Computed values

crystal; symmetry; case; functional; remark; result
Sn5Mg2Te8; P-3m1, No. 164; -; GGA-PBEsol; -; magnetic moment 0.00 μB per atom
WNi5Rh2; C2/m; -; r²SCAN; -; "states at the Fermi level per eV per atom of its element (W 5d) 0.43; states at the Fermi level per eV per atom of its element (Ni 3d) 0.98; states at the Fermi level per eV per atom of its element (Rh 4d) 0.83"
Pnma SrZrO3(001) on Fddd Ag2SO4(011); -; -; r²SCAN+rVV10; -; "work of separation 1.32 J/m²; shortest distance across 2.27 Å; interface dipole 0.306 eV"
Pt3Y8PSe4; R-3m, No. 166; V_Se^{×} (site 2 of 2), cell size N_atoms = 32; r²SCAN+SOC; -; density of states within about 0.4 eV of the Fermi level 0.614 states/eV per atom
La12Co5Ru; C2/m; -; r²SCAN+rVV10; -; "states at the Fermi level per eV per atom of its element (La 5d) 1.03; states at the Fermi level per eV per atom of its element (La 4f) 0.087; states at the Fermi level per eV per atom of its element (Co 3d) 0.27; states at the Fermi level per eV per atom of its element (Ru 4d) 0.24"
zircon (ZrSiO4); -; (F_O–La_Zr) defect complex; HSE; "F_O–La_Zr(-2) has rearranged away from the named sites; the host may rearrange around F_O–La_Zr(-2)"; net spin moment (charge -2) 0 μB
Cu4AuHf; F-43m, No. 216; pressure: 2 GPa; optB86b-vdW; -; density of states within about 0.2 eV of the Fermi level 0.511 states/eV per atom
ScMg5Ag6; Immm; -; r²SCAN; -; "unscreened plasma energy of free electrons 5.31 eV; least unscreened plasma energy over polarisations 4.84 eV; lowest plasmon 8.70 eV; plasmonic quality −ε1/ε2 at 633 nm 1.2; sunlight absorbed by an opaque piece 23 %; daylight through a 10 nm film 28 %"
Hf27P16; Immm, No. 71; -; r²SCAN; -; "states at the Fermi level per eV per atom of its element (Hf 5d) 0.56; states at the Fermi level per eV per atom of its element (P 3p) 0.064"
Zn2Hg2BeTe5; R3m, No. 160; -; r²SCAN; -; "density 6.519 g/cm³; mean distance to the nearest neighbour 2.630 Å; lattice constant a 4.383 Å; lattice constant c 54.16 Å; mean distance from the Be site to its 4 nearest neighbours 2.574 Å"
TaSnO4; P2/c, No. 13; -; r²SCAN+rVV10; -; "density 7.92 g/cm³; energy above competing phases 77 meV/atom; cohesive energy 6.37 eV/atom"
MgCuBiS3; P21/m, No. 11; -; r²SCAN; -; "field gradient Vzz (Bi) 9.90 ×10²¹ V/m²; field gradient's asymmetry (Bi) 0.99; quadrupole coupling size (Bi) 101 MHz; highest NQR line (Bi) 15.4 MHz; field gradient Vzz (Cu) 5.67 ×10²¹ V/m²; field gradient's asymmetry (Cu) 0.36"
PtZnCaGe2; I-4m2, No. 119; -; GGA-PBEsol; -; "density 8.111 g/cm³; mean distance to the nearest neighbour 2.627 Å; lattice constant a 4.151 Å; lattice constant c 10.59 Å; mean distance from the Zn site to its 4 nearest neighbours 2.513 Å"
RbCl2F7; P-1; -; r²SCAN; -; hole mass (at 4° from a) 12 m_e
AgP15; P-1, No. 2; -; r²SCAN+SOC; -; "valence spin splitting 0.00 meV; valence spin splitting coefficient α 0.00 eV Å; conduction spin splitting 0.00 meV; conduction spin splitting coefficient α 0.00 eV Å"
amorphous Al60Mg33Si7 oxide; -; -; r²SCAN+rVV10; "a learned potential made the glass; this method failed its lab check; its conductivities tend to be low"; "Allen-Feldman thermal conductivity at 300 K 1.43 W/(m K); thermal diffusivity at 300 K 0.576 mm²/s"
NbLi3S2Se2; Cmm2, No. 35; +1.6% (100) biaxial strain; SCAN; -; electron effective mass 1.81 electron masses
Mn2ZnO6; P-31m, No. 162; -; HSE; -; "sizes of the largest moments within atomic spheres (Mn) 2.62 μB; sizes of the largest moments within atomic spheres (O) 0.32 μB"
PKU-5 (Al4B6O15); -; interstitial Al; r²SCAN with HSE06 band edges; further charges may be stable; "zero phonon line (electron capture at charge +3) 4.33 eV; relaxation energy (electron capture at charge +3) 2.22 eV; mean phonon energy (electron capture at charge +3) 48 meV; lower bound on the Huang Rhys factor (electron capture at charge +3) 46.2; classical barrier to nonradiative capture (electron capture at charge +3) 0.50 eV; emission peak if radiative (electron capture at charge +3) 2.12 eV"
Ta3Nb3Pt2; R32; -; r²SCAN; -; bulk modulus 227 GPa
Cd3Hg2SeTe4; I-4m2; -; GGA-PBEsol; -; "elastic constant C44 19.11 GPa; Poisson's ratio (Hill average) 0.356; longitudinal speed of sound in a polycrystal 3.034 km/s; transverse speed of sound in a polycrystal 1.436 km/s; elastic Debye temperature 149.8 K"
Ga2Rh6B; Fm-3m, No. 225; -; r²SCAN; -; "absorption of a small sphere in water (400 to 700 nm) 14 μm²/μm³; absorption of a small sphere in water (700 to 1350 nm) 4.5 μm²/μm³"
Ag2AsS3; Imm2; -; r²SCAN; metallic, and in good metals electrons carry most of the heat; "bulk over shear modulus 4.27; longitudinal sound speed 3.77 km/s; transverse sound speed 1.59 km/s; mean sound speed 1.80 km/s; Debye temperature 190 K; minimum lattice thermal conductivity 0.48 W/(m K)"
La2CuGe3; Pmm2; -; r²SCAN; -; volume 22.7 Å³ per atom